[DFT-PBEsol] MoZnO4 in #13: cell volume = 129.8 Å³, number of atoms in the cell = 12
[SCAN+rVV10] AlGa2InSb4 in #12: cell volume = 391.2 Å³, number of formula units Z = 2
[r²SCAN+rVV10] C14H20FNOS in #4: cell volume (76 atoms) = 662.7 Å³, volume per atom = 8.720 Å³
[DFT-r2SCAN] MoWV2Nb2 in #12: cell volume = 194.0 Å³, number of formula units Z = 2